First-principles data

Formula & Symmetry & Method & Unit cell volume [Å³] & Number of atoms in the cell \\
\hline
Bi2 Ho6 N1 O1 & Fm-3m, no. 225 & DFT (r2SCAN) & 864.8 & 40 \\